First-principles data

Formula; Space group; System; Functional; Polarization anisotropy of the absorption onset [eV]; α(589 nm) [per μm]; Theoretical maximum solar cell efficiency for a film 500 nm thick [%]; Electronic contribution to the relative permittivity at the independent-particle level; Abbe number Vd; observed
BaSb2O6; P-31m; gap: HSE06, wavelength: 589, thickness: 500; r2SCAN with independent particles and HSE06's gap; 0.06; 0.00; 0.0; 3.16; 46.3; -
t-HfO2; -; gap: HSE06, wavelength: 589, thickness: 500; r2SCAN with independent particles and HSE06's gap; 0.40; 0.00; 0.0; 4.42; 50.2; HfO2 (phase not stated): electronic permittivity = 4 (from refractive index squared)